Calculated properties

r2SCAN predicts that ScPtAu2 (I4/mmm) has a computed band gap with spin-orbit coupling of 0.00 eV.